Simulation summary

Crystal, Space group, System, Method, Result
VCoNi, Imm2, no spin, r²SCAN, shear modulus 68 GPa; Young's modulus 186 GPa
Ba2HfSbO6, Cmmm, -, r²SCAN, magnetic moment 0.00 μB per atom